First-principles data

With r2SCAN+U, we obtain for CaCo2F6 in P-31m a Curie Weiss temperature of 23 K.

With r2SCAN, we obtain for La2Ir4CuGa3 in P-4m2 a quadrupole coupling size (Cu) of 9.81 MHz and a highest NQR line (Cu) of 4.90 MHz.

With r2SCAN+rVV10 shifted to the HSE06 gap, we obtain for C18H17BrO2S in P-1, #2 a refractive index at 589 nm (at 38° from c) of 1.71, a refractive index at 589 nm (at 51° from b) of 1.89 and a refractive index at 589 nm (at 39° from b) of 1.98.

Calculations on Al31.9Mg10.1O58 glass with r2SCAN+rVV10 (remark: a learned potential made the glass; this method failed its lab check; its conductivities tend to be low) yield a Allen-Feldman thermal conductivity (100 K) of 0.590 W/(m K), a Allen-Feldman thermal conductivity (150 K) of 0.928 W/(m K), a Allen-Feldman thermal conductivity (200 K) of 1.18 W/(m K), a Allen-Feldman thermal conductivity (250 K) of 1.36 W/(m K), a Allen-Feldman thermal conductivity (400 K) of 1.66 W/(m K) and a Allen-Feldman thermal conductivity (500 K) of 1.76 W/(m K).

Calculations on Ge2AsSe7 glass with a learned potential yield a density of 3.971 g/cm³, a number density of 30.940 atoms/nm³ and a mean coordination of 2.504.

With r2SCAN, we obtain for Na5Cm4Si4O17 in I-4, #82 an energy above hull of 15 meV/atom, a cohesive energy of 5.87 eV/atom, a density of 6.48 g/cm³, a net moment of 27 μB per formula unit and a formation energy with spin-orbit coupling of -2.958 eV/atom.

With OFR2, we obtain for spinel Cr2FeS4 in Fd-3m, #227 a magnetic moment of 0.3 μB per atom. Experimentally, it has a saturation moment per atom of 0.214 μB (spinel).

With r2SCAN+rVV10, we obtain for C14H26MgO20S2 in P-1, #2 a mean Bader charge (Mg) of 1.79 e, a mean Bader charge (H) of 0.52 e, a mean Bader charge (C) of 0.30 e, a mean Bader charge (O) of -1.31 e and a mean Bader charge (S) of 3.36 e.

Calculations on Mg4SeTe3 in P-4m2, #115 with r2SCAN and r2SCAN+rVV10 yield a largest Pockels coefficient of 1.04 pm/V, a largest n3r of 11.1 pm/V and a largest n3r over the permittivity along the field of 1.54 pm/V.

Calculations on AgMg2Y2 in I4/mmm, #139 with r2SCAN yield an electrons per atom (filled shells, Y 4d) of 2.3, a band centre from the Fermi level (filled shells, Y 4d) of -1.56 eV, an electrons per atom (filled shells, Ag 4d) of 9.7 and a band centre from the Fermi level (filled shells, Ag 4d) of -5.34 eV.

Calculations on Te on Cd's site in MgCd2Te3 in Cc (site 4a at 0.0 0.42 0.0, in the growth that favours it most) with r2SCAN+rVV10 with HSE06 band edges yield a formation energy with Fermi level at valence band top (charge +2) of 0.88 eV, a formation energy with Fermi level at valence band top (charge +1) of 1.11 eV, a formation energy with Fermi level at valence band top (charge 0) of 1.76 eV, a formation energy with Fermi level at valence band top (charge -1) of 3.21 eV and a formation energy with Fermi level at valence band top (charge -2) of 4.75 eV.

With r2SCAN, we obtain for AlErNi in P-62m, #189 a density of 8.02 g/cm³, an energy above competing phases of 8 meV/atom and a states at Fermi level of 0.73 per eV per atom.

With HSE06, we obtain for BiInSr in Pnma, #62 a calculated band gap with spin-orbit coupling of 0.00 eV.

With r2SCAN, we obtain for Fe2MnNZn in P4/mmm, #123 ((110) biaxial strain, ε = +1%) a lowest optical phonon at the zone centre (negative if imaginary) of 139.5 cm⁻¹.

Calculations on AgAsBaSe3 in C2/m, #12 with HSE06 yield a calculated band gap of 1.3 eV.

Calculations on AsCo3 in Cmcm, #63 with r2SCAN yield an electrons per atom (filled shells, Co 3d) of 7.8, a band centre from the Fermi level (filled shells, Co 3d) of -2.51 eV, an electrons per atom (filled shells, As 4s) of 1.7, a band centre from the Fermi level (filled shells, As 4s) of -12.42 eV, an electrons per atom (filled shells, As 4p) of 3.9 and a band centre from the Fermi level (filled shells, As 4p) of -5.06 eV.

With r2SCAN+rVV10, we obtain for Cs2Li2PuTe4 in C2/m, #12 a nearest neighbours (Li–Te) of 2.76 Å, a nearest neighbours (Pu–Te) of 3.06 Å and a nearest neighbours (Cs–Te) of 3.84 Å.

With PET-OMat, harmonic, on a structure that the potential relaxed and DFT didn't, we obtain for O6Ru2W in P321, #150 a lowest optical phonon at Γ (negative if imaginary) by a learned potential of 107 cm⁻¹, a highest phonon at Γ without the LO shift by a learned potential of 751 cm⁻¹, a lowest phonon among the waves that double the cell (negative if imaginary) by a learned potential of 61 cm⁻¹, a most imaginary phonon (negative, or 0 if there is none) by a learned potential of 0 cm⁻¹, a top of the phonon spectrum by a learned potential of 751 cm⁻¹ and a mean phonon frequency by a learned potential of 387 cm⁻¹.

Calculations on V_C in CdC4N2H4Cl2 in C2/m, #12 with r2SCAN+rVV10 with HSE06 band edges yield a unpaired electrons (charge +2) of 0.00, a unpaired electrons (charge +1) of 1, a unpaired electrons (charge 0) of 0.00 and a unpaired electrons (charge -1) of 1.

With r2SCAN, we obtain for Al3Pd2Y in P6/mmm, #191 ((10-10) biaxial strain, ε = +3%) a lowest optical phonon at the zone centre (negative if imaginary) of 112.2 cm⁻¹.

Calculations on a (1 0 1) slab of AsBeLi in P4/nmm, #129 (terminated by Li over Be) with r2SCAN yield a surface energy of 0.5 J/m².

With r2SCAN, we obtain for 4H-SiC(000-1) contacted by TiRu an interface energy of 2.51 J/m².

With AMSET without the carriers' screening of phonons (r2SCAN's bands fitted to HSE06's, with spin-orbit coupling), we obtain for Li2S3Sn in C2/c, #15 a share of polar phonons in the pure crystal's scattering of electrons at 900 K of 98 %, a ratio of the best axis's peak power factor with electrons at 900 K by AMSET to the worst axis's at that doping of 2.4, a peak power factor with electrons at 900 K by AMSET along the best axis of 5.1 μW/(cm K²), a conductivity with 10¹⁹ electrons per cm³ at 900 K by AMSET of 3 S/cm and a mobility with 10¹⁹ electrons per cm³ at 900 K by AMSET of 2 cm²/(V s).

Calculations on Ca2In3Pt2Zn in Cm, #8 with r2SCAN yield a plasma frequency of 4.59 eV, a rms Fermi velocity of 6.43 ×10⁵ m/s, a resistivity times mean free path of 15.9 ×10⁻¹⁶ Ω m², a lowest plasma frequency of 3.59 eV, a highest plasma frequency of 5.11 eV and a resistivity times mean free path along best axis of 13.4 ×10⁻¹⁶ Ω m².

With r2SCAN, we obtain for Ga2TaZn in I-4m2, #119 (remark: metallic, and in good metals electrons carry most of the heat) a bulk over shear modulus of 1.57, a longitudinal sound speed of 5.02 km/s, a transverse sound speed of 2.94 km/s, a mean sound speed of 3.26 km/s, a Debye temperature of 390 K and a minimum lattice thermal conductivity of 0.98 W/(m K).

With r2SCAN, we obtain for MnNb4Ru3 in P4/mmm, #123 an electrons per atom (filled shells, Nb 4d) of 4.1, a band centre from the Fermi level (filled shells, Nb 4d) of -3.23 eV, an electrons per atom (filled shells, Mn 3d) of 5.9, a band centre from the Fermi level (filled shells, Mn 3d) of -2.26 eV, an electrons per atom (filled shells, Ru 4d) of 7.3 and a band centre from the Fermi level (filled shells, Ru 4d) of -3.29 eV.

Calculations on La8CoCu2 in C2/m with r2SCAN yield a magnetisation of 0.038 T and a spin polarisation at Fermi level of 10 %.

With PET-OMAD-S (machine-learned potential), we obtain for LaS2Tl in R3m, #160 a lowest optical phonon at the zone centre (negative if imaginary) of 44.69 cm⁻¹.

Calculations on N5ScZr4 in I4/m, #87 with r2SCAN yield a magnetic moment of 0.0 μB per atom.

Calculations on a film of CrNb on a-HfO2 with r2SCAN with HSE06 band edges (remark: a learned potential made the glass; doubtful) yield a hole barrier of 4.15 eV.

Calculations on Ca3Ge2Zn2 in C2/m, #12 with r2SCAN yield an elastic constant (C46) of 2.6 GPa.

Calculations on O8Ti5 in P1, #1 with r2SCAN+U yield an electron density of states mass of 6.8 m_e, an effective density of conduction states at 300 K of 4.4e+20 per cm³, a distance to the next conduction band of its spin of 0.02 eV, a distance to the conduction bottom of the other spin of 0.12 eV, a hole mass of 12 m_e and a hole density of states mass of 4.6 m_e.